1. ScAlCr2S6 in No. 146: r2SCAN shear modulus 53.2 GPa, Young's modulus 135 GPa, Poisson ratio 0.27, density 3.38 g/cm³, hydrostatic bulk modulus 98.2 GPa, universal anisotropy index 0.27